| Formula | Symmetry | System | Theory | Remark | Result |
|---|---|---|---|---|---|
| Ti4CO2N | R-3m, no. 166 | - | PET-OMat | - | (∂P/∂T)_V at 300 K (MLIP) 5.11 MPa/K |
| tin silicide (Sn7Si5) | P3m1, no. 156 | -1.2% uniaxial strain parallel to [11-20] | SevenNet-l3i5 (machine-learned potential) | - | strain energy 0.590 meV per atom; uniaxial tensile stress (negative in compression) -0.539 GPa |
| neodymium manganese gallium germanide (NdMn6GaGe5) | Amm2, no. 38 | - | r2SCAN | 4f moments left out | maximum on-site magnetic moment 3.50 Bohr magnetons; volume magnetization μ_0M 0.00 T; magnitude of the spin polarization at the Fermi level 0.0 %; energy by which FM order is favored over the best competing order -66 meV per magnetic atom |
| Na2ICl3 | C2/m, no. 12 | - | HSE06 | - | theoretical minimum direct band gap 2.59 eV |